DFT results

r²SCAN run on PdPtGa(210) surface [Pnma, No. 62] (remark: on (210), nearest to Pt) finished: dissociative chemisorption energy of CH4 with fragments on neighbouring sites at the r²SCAN level = 0.25 eV